Computed values

[DFT (r2SCAN)] SeZn4Zr3 in I4/mcm: formation energy relative to the convex hull = 69 meV per atom, cohesive energy = 3.79 eV atom⁻¹, density of states at the Fermi energy = 0.62 per eV per atom, bare electronic specific heat coefficient γ = 11.76 mJ/(mol K²), volumetric mass density = 7.26 g/cm^3
[DFT (r2SCAN)] Al2Pt9Sb in P4/mmm: formation energy relative to the convex hull = 28 meV per atom, cohesive energy = 5.62 eV atom⁻¹, density of states at the Fermi energy = 0.44 per eV per atom, bare electronic specific heat coefficient γ = 12.6 mJ/(mol K²), volumetric mass density = 17.42 g/cm^3, formation energy with SOC = -0.521 eV atom⁻¹
[r2SCAN+rVV10] Bi2La4N2S in C2/m: formation energy relative to the convex hull = 25 meV per atom, cohesive energy = 5.47 eV atom⁻¹, density of states at the Fermi energy = 0.22 per eV per atom, bare electronic specific heat coefficient γ = 4.59 mJ/(mol K²), volumetric mass density = 6.89 g/cm^3, formation energy with SOC = -1.627 eV atom⁻¹
[DFT (r2SCAN)] CaCoNiSi2 in I-4m2: formation energy relative to the convex hull = 2 meV per atom, cohesive energy = 4.76 eV atom⁻¹, density of states at the Fermi energy = 0.44 per eV per atom, bare electronic specific heat coefficient γ = 5.20 mJ/(mol K²), volumetric mass density = 4.71 g/cm^3